Computed values

Pb₃CdS₂Se₂ (space group #160); PBEsol; frequency of the lowest Γ-point optical mode (negative values denote imaginary frequencies): 40.62 1/cm